First-principles data

We ran r2SCAN+rVV10 on I-4 ZnGa2Te4(100) on Fd-3m ZnAl2O4(100) and found that its work of separation is 1.06 J/m², its shortest distance across is 1.90 Å and its interface dipole is 0.450 eV.
We ran r2SCAN+rVV10 on Sn(100) on Ti-ended Ti2SnC(0001) (211 MAX structure) and found that its work of separation is 3.31 J/m², its work of adhesion (at most twice the metal's surface energy) is 1.19 J/m², its contact angle is 0 degrees and its spacing is 2.30 Å.
We ran r2SCAN+rVV10 on tetragonal Zr3Si (110)/tetragonal Zr3Ge (110), coincidence cell 2 and found that its work of separation is 4.12 J/m², its shortest distance across is 2.74 Å and its contact potential is -0.132 eV.
We ran r2SCAN+rVV10 on tetragonal NiF2 (100)/tetragonal MnF2 (101) and found that its work of separation is 1.50 J/m², its shortest distance across is 2.01 Å and its interface dipole is 1.25 eV.